Y5Ru (space group P4/mmm) was studied in r²SCAN, where its reflectance (450 nm) equals 48 %, its reflectance (550 nm) equals 50 %, its reflectance (633 nm) equals 51 % and its reflectance (650 nm) equals 51 %.